RbLiHgF6 (P312) by HSE06 hybrid DFT => magnitude of the largest Hg magnetic moment within atomic spheres 0.59 Bohr magnetons, magnitude of the largest F magnetic moment within atomic spheres 0.24 Bohr magnetons
Ca$_{3}$Mn$_{2}$CmO$_{8}$ (P4mm, No. 99) by HSE06 hybrid DFT => largest site-projected moment magnitude in the curium atomic spheres 6.28 Bohr magnetons, magnitude of the largest Mn magnetic moment within atomic spheres 3.10 Bohr magnetons
C7H6CuN4 (Cmcm) by HSE06 hybrid DFT => magnitude of the largest Cu magnetic moment within atomic spheres 0.69 Bohr magnetons
O6 Sb1 Sr1 Te1 (P-31c, No. 163) by HSE06 hybrid DFT => magnitude of the largest Te magnetic moment within atomic spheres 0.14 Bohr magnetons, magnitude of the largest O magnetic moment within atomic spheres 0.11 Bohr magnetons
BaSrBiMgO6 (F-43m) by HSE06 hybrid DFT => magnitude of the largest O magnetic moment within atomic spheres 0.18 Bohr magnetons
Fe15 O16 (C2/m, No. 12) by HSE06 hybrid DFT => magnitude of the largest Fe magnetic moment within atomic spheres 3.69 Bohr magnetons, magnitude of the largest O magnetic moment within atomic spheres 0.11 Bohr magnetons
O4 Pt1 Rh1 (P2/m, No. 10) by HSE06 hybrid DFT => magnitude of the largest Rh magnetic moment within atomic spheres 0.48 Bohr magnetons, magnitude of the largest O magnetic moment within atomic spheres 0.10 Bohr magnetons
F6 Fr1 In1 Mn1 (Imma, No. 74) by HSE06 hybrid DFT => magnitude of the largest Mn magnetic moment within atomic spheres 4.21 Bohr magnetons
F6 Fr1 Ti1 V1 (Imma, No. 74) by HSE06 hybrid DFT => magnitude of the largest V magnetic moment within atomic spheres 2.25 Bohr magnetons, magnitude of the largest Ti magnetic moment within atomic spheres 0.74 Bohr magnetons
Ba1 La4 Mn5 O15 (C2/m, No. 12) by HSE06 hybrid DFT => magnitude of the largest Mn magnetic moment within atomic spheres 3.38 Bohr magnetons
Ba1 Ce1 Cr1 O6 Sr1 (P1, No. 1) by HSE06 hybrid DFT => magnitude of the largest Cr magnetic moment within atomic spheres 1.68 Bohr magnetons
Ba3 Nb1 O6 (P1, No. 1) by HSE06 hybrid DFT => magnitude of the largest O magnetic moment within atomic spheres 0.55 Bohr magnetons
Br4 I2 Mn1 Rb2 (I4/mmm, No. 139) by HSE06 hybrid DFT => magnitude of the largest Mn magnetic moment within atomic spheres 3.83 Bohr magnetons, magnitude of the largest I magnetic moment within atomic spheres 0.18 Bohr magnetons, magnitude of the largest Br magnetic moment within atomic spheres 0.10 Bohr magnetons
Ba3 Np1 O9 Zn2 (P-3m1, No. 164) by HSE06 hybrid DFT => magnitude of the largest O magnetic moment within atomic spheres 0.30 Bohr magnetons
Co2 Cu1 O4 (I4$_{1}$/amd, No. 141) by HSE06 hybrid DFT => magnitude of the largest Cu magnetic moment within atomic spheres 0.75 Bohr magnetons
Ni1 O2 Te1 (R-3m, No. 166) by HSE06 hybrid DFT => magnitude of the largest Ni magnetic moment within atomic spheres 1.70 Bohr magnetons
Ag2 Cl6 Cu1 Zn1 (P1, No. 1) by HSE06 hybrid DFT => magnitude of the largest Cu magnetic moment within atomic spheres 0.64 Bohr magnetons
CoGeAs (P21/c) by HSE06 hybrid DFT => magnitude of the largest Co magnetic moment within atomic spheres 0.77 Bohr magnetons
Ca2 F1 O6 Ta2 (Fd-3m, No. 227) by HSE06 hybrid DFT => magnitude of the largest Ta magnetic moment within atomic spheres 0.16 Bohr magnetons
Sr3YbIrO6 (R-3c) by HSE06 hybrid DFT => magnitude of the largest Yb magnetic moment within atomic spheres 0.97 Bohr magnetons
As1 Ce1 O3 (P2$_{1}$/c, No. 14) by HSE06 hybrid DFT => magnitude of the largest Ce magnetic moment within atomic spheres 0.95 Bohr magnetons
O14 P4 Ra1 V2 (P-1, No. 2) by HSE06 hybrid DFT => magnitude of the largest V magnetic moment within atomic spheres 1.54 Bohr magnetons
Ac2NiNpO8 (P-1) by HSE06 hybrid DFT => magnitude of the largest Ni magnetic moment within atomic spheres 0.82 Bohr magnetons
Cs3Na(O2)4 (I-42m) by HSE06 hybrid DFT => magnitude of the largest O magnetic moment within atomic spheres 0.33 Bohr magnetons
Mg30 Mn1 O32 Sn1 (P4/mmm, No. 123) by HSE06 hybrid DFT => magnitude of the largest Mn magnetic moment within atomic spheres 4.02 Bohr magnetons
In7 Ir1 O8 Ta1 (F-43m, No. 216) by HSE06 hybrid DFT => magnitude of the largest In magnetic moment within atomic spheres 0.15 Bohr magnetons
Cs5 O2 Pt1 Se1 (P4/mmm, No. 123) by HSE06 hybrid DFT => magnitude of the largest Pt magnetic moment within atomic spheres 0.42 Bohr magnetons, magnitude of the largest O magnetic moment within atomic spheres 0.20 Bohr magnetons
Br4 Cs2 Np1 O2 (C2/m, No. 12) by HSE06 hybrid DFT => magnitude of the largest Np magnetic moment within atomic spheres 0.83 Bohr magnetons
Mn1 O6 Te1 Y1 (C2/c, No. 15) by HSE06 hybrid DFT => magnitude of the largest Mn magnetic moment within atomic spheres 3.35 Bohr magnetons
K3NaVCl6 (R-3c) by HSE06 hybrid DFT => magnitude of the largest V magnetic moment within atomic spheres 2.50 Bohr magnetons
SrV2O5 (Pmmn) by HSE06 hybrid DFT => magnitude of the largest V magnetic moment within atomic spheres 0.71 Bohr magnetons
F3 K1 Mn1 O3 P1 (P2$_{1}$/c, No. 14) by HSE06 hybrid DFT => magnitude of the largest Mn magnetic moment within atomic spheres 3.31 Bohr magnetons